Computed values

Within DFT (r2SCAN), ordered AlP0.25As0.75 [Pmm2] is found to have a unit cell volume of 177.9 Å³ and a number of atoms in the cell of 8.
Within PET-OMat-S (machine-learned potential), AgCMnSc2 [P4/mmm] (remark: not the ground state) is found to have a cell volume (5 atoms) of 79.18 Å³.
W2MoS4Se2 [P3m1] was studied in PET-OMat-S+D3(BJ) (machine-learned potential), where its cell volume V (Z = 1) equals 164.8 Å³.
Y3Zn3Ge2 [Cmcm] was studied in DFT (r2SCAN), where its unit-cell volume (32 atoms) equals 683.2 Å³ and its volume per atom equals 21.35 Å³.
Within r²SCAN+D3(BJ), SbAt3 [R-3] is found to have a unit-cell volume (hexagonal axes, 24 atoms) of 1060 Å³.
Within hybrid DFT (HSE06), Ag2CrO4 (disilver chromate) [Pnma] is found to have a unit cell volume of 405.4 Å³ and a number of atoms in the cell of 28.
Bi4S3Te3 [R3m] was studied in rev-vdW-DF2, where its volume of the conventional unit cell (hexagonal axes) equals 908.4 Å³ and its number of formula units Z equals 3.
AgAu2Zn [P4/mmm] was studied in r²SCAN+SOC, where its cell volume equals 65.61 Å³, its number of formula units Z equals 1 and its volume per atom equals 16.40 Å³.